| formula | space group | theory | result |
|---|---|---|---|
| Mn3FeNi4 | Cmmm | DFT (PBE) | cell volume 195.1 Å³; number of atoms in the cell 16; volume per atom 12.19 Å³ |
| LaPb2TaO6 | C2/m | DFT (r2SCAN) | unit cell volume 311.3 Å³; number of atoms in the cell 20 |